Simulation summary

compound  symmetry  functional  result
Co₈Si₃Ge  Pm  MACE-MPA-0 (machine-learned potential)  unit cell volume 130.3 Å³; number of formula units Z 1
Zr₅C₃N₂  R-3m  r2SCAN  unit cell volume (hexagonal axes) 380.7 Å³; number of atoms in the cell 30
Ta8B3C  P422  PBEsol  unit cell volume (12 atoms) 158.3 Å³
RhAl  P4₂/mmc  optPBE-vdW  cell volume V (8 atoms) 115.6 Å³; volume per atom 14.45 Å³
ScBN2  R3m  rev-vdW-DF2  unit cell volume (hexagonal axes) 119.6 Å³; number of atoms in the cell 12; volume per atom 9.963 Å³
LiHF₂  R-3m  PBEsol+D3(BJ)  cell volume (hexagonal axes, 12 atoms) 101.0 Å³
PrZnPO  R-3m  PBEsol  unit-cell volume (hexagonal axes, Z = 6) 405.1 Å³; volume per atom 16.88 Å³
La₃Cd₂  I4/mmm  WC  cell volume V (10 atoms) 296.4 Å³; volume per atom 29.64 Å³
Ir₂O₂F₃  C2/c  r2SCAN  cell volume (Z = 4) 317.0 Å³; volume per atom 11.32 Å³
LuZrPt₂Au₂  Cm  PBE  cell volume 227.4 Å³; number of atoms in the cell 12; volume per atom 18.95 Å³
Ag3Ga2InSeS5  P1  PET-OMat-S (machine-learned potential)  volume of the unit cell (24 atoms) 568.7 Å³
CdRe₂O₈  P-3m1  r2SCAN+rVV10  unit-cell volume 164.0 Å³; number of atoms in the cell 11
Y₄SbTe₂Se  P2/m  r2SCAN+rVV10  unit cell volume 222.6 Å³; number of atoms in the cell 8
BiI3  P-31m  PBE+D3(BJ)  unit cell volume (Z = 2) 338.3 Å³
VPd₆In  P4/mmm  PBEsol  unit cell volume (8 atoms) 118.5 Å³; volume per atom 14.81 Å³
Cu₂CdGeS₂Te₂  C2  SOGGA  cell volume (Z = 2) 368.3 Å³